Simulation summary

[r2SCAN with HSE06 band edges] RhYLa2O6 (space group P21/c), Mg-for-Y substitution (Mg_Y), at the chemical potential limit most favorable to the defect (remark: further charges may be stable): defect formation energy at mid-gap = -0.89 eV
[r2SCAN+rVV10] C11H15NO4 (space group P21): E_f = -0.34 eV atom⁻¹
[HSE06] EuRb2Br4 (space group Pbam): theoretical minimum direct band gap = 3.12 eV
[r2SCAN] PuSc2MnO8 (space group Cmmm): μ_0M_s = 0.41 T
[r2SCAN+SOC] Al2Pt8Rh (space group C2/m): DOS near E_F (about ±0.4 eV) = 0.773 states/eV per atom
[r2SCAN] BiAuAg14 (space group Amm2): E_f = 0.03 eV atom⁻¹
[r2SCAN] Ca2SeS (space group R-3m), calculated at 600 K: ω at 50% κ_ph accumulation = 86 cm^-1, ω at 90% κ_ph accumulation = 169 cm^-1
[r2SCAN+U] Pd3CuO6 (space group P1): 3d orbital population per Cu atom (occupied states) = 9.2, occupied Cu 3d band centre relative to the VBM = -4.13 eV, 4d orbital population per Pd atom (occupied states) = 8.1, occupied Pd 4d band centre relative to the VBM = -3.52 eV, 2p orbital population per O atom (occupied states) = 4.9, occupied O 2p band centre relative to the VBM = -4.03 eV
[HSE06] a-Sc40O60 (at.%), Sn-for-Sc substitution (Sn_Sc), site average (remark: this method missed its lab check; a learned potential made the glass): vertical charge transition level above the VBM, charge 0 to +1 = 2.41 eV, vertical defect level below E_c, charge state 0 to +1 = 3.07 eV, vertical charge transition level above the VBM, charge 0 to -1 = 4.62 eV, vertical defect level below E_c, charge state 0 to -1 = 0.86 eV, vertical charge transition level above the VBM, charge -1 to 0 = 1.73 eV, vertical defect level below E_c, charge state -1 to 0 = 3.76 eV
[r2SCAN] RuTa2Hf2 (space group I4/mmm) (remark: metallic, and in good metals electrons carry most of the heat): PBEsol Wiedemann-Franz electronic thermal conductivity κ_el at room temperature = 15 W/m·K, bulk/shear modulus ratio = 2.39, speed of sound (longitudinal) = 4.22 km s⁻¹, v_t = 2.19 km s⁻¹, mean acoustic wave velocity = 2.45 km s⁻¹, Debye temperature = 277 K, glass limit of κ_lat = 0.69 W/m·K
[DD-RSH-CAM] Cu2MgSiSe4 (space group Pmn21), Al on Mg's site: transition level ε(+/0) measured from the VBM = 2.39 eV, transition level ε(+/0) measured down from the CBM = 0.52 eV, transition level ε(0/−) measured from the VBM = 2.79 eV, transition level ε(0/−) measured down from the CBM = 0.12 eV
[r2SCAN with spin–orbit coupling] NbI5 (space group P-1): spin-splitting energy ΔE (VB) = 0.00 meV, valence-band spin-splitting coefficient α = 0.00 eV Å, spin-splitting energy ΔE (CB) = 0.00 meV, conduction-band spin-splitting coefficient α = 0.00 eV Å